Calculated properties

We ran r²SCAN+rVV10 on BaCaMgSb2 (space group No. 36) and found that its Cv(50 K) is 54.0 J/(mol K), its Cv(100 K) is 92.5 J/(mol K), its Cv(200 K) is 114.5 J/(mol K), its Cv(298 K) is 120.0 J/(mol K), its Cv(600 K) is 123.5 J/(mol K) and its Cv(1000 K) is 124.5 J/(mol K).

We ran r2SCAN meta-GGA on Sm2US5 (space group No. 62) and found that its Cv(50 K) is 54.4 J/(mol K), its Cv(100 K) is 118.4 J/(mol K), its Cv(200 K) is 170.4 J/(mol K), its Cv(298 K) is 185.6 J/(mol K), its Cv(600 K) is 196.0 J/(mol K) and its Cv(1000 K) is 198.4 J/(mol K).

We ran r²SCAN+rVV10 on Mg2GeSe4 (space group No. 121) and found that its Cv(50 K) is 57.4 J/(mol K), its Cv(100 K) is 105.0 J/(mol K), its Cv(200 K) is 148.4 J/(mol K), its Cv(298 K) is 161.7 J/(mol K), its Cv(600 K) is 171.5 J/(mol K) and its Cv(1000 K) is 173.6 J/(mol K).

We ran r2SCAN meta-GGA on BaAl2Sb2O7 (space group No. 155) and found that its Cv(50 K) is 58 J/(mol K), its Cv(100 K) is 110 J/(mol K), its Cv(200 K) is 179 J/(mol K), its Cv(298 K) is 221 J/(mol K), its Cv(600 K) is 272 J/(mol K) and its Cv(1000 K) is 289 J/(mol K).

When ZrVGe (space group I4/mmm) is calculated with r2SCAN meta-GGA, the Cv(50 K) is 12.3 J/(mol K), the Cv(100 K) is 39.9 J/(mol K), the Cv(200 K) is 62.7 J/(mol K), the Cv(298 K) is 69.0 J/(mol K), the Cv(600 K) is 73.2 J/(mol K) and the Cv(1000 K) is 74.4 J/(mol K).

We ran r2SCAN meta-GGA on Ca3SiO5 (tricalcium silicate) (space group No. 186) and found that its Cv(50 K) is 19.8 J/(mol K), its Cv(100 K) is 67.5 J/(mol K), its Cv(200 K) is 134.1 J/(mol K), its Cv(298 K) is 167.4 J/(mol K), its Cv(600 K) is 205.2 J/(mol K) and its Cv(1000 K) is 216.9 J/(mol K). Experiment gives Ca3SiO5 (phase not stated) a heat capacity of 171.9 J/(mol K) (single crystal, 298 K).

When Sr2Ru3O8 (space group No. 12) is calculated with r2SCAN meta-GGA, the Cv(50 K) is 40 J/(mol K), the Cv(100 K) is 104 J/(mol K), the Cv(200 K) is 202 J/(mol K), the Cv(298 K) is 254 J/(mol K), the Cv(600 K) is 303 J/(mol K) and the Cv(1000 K) is 316 J/(mol K).

When Na6O(SO4)2 (space group No. 225) is calculated with r2SCAN meta-GGA, the Cv(50 K) is 58 J/(mol K), the Cv(100 K) is 158 J/(mol K), the Cv(200 K) is 260 J/(mol K), the Cv(298 K) is 311 J/(mol K), the Cv(600 K) is 379 J/(mol K) and the Cv(1000 K) is 405 J/(mol K).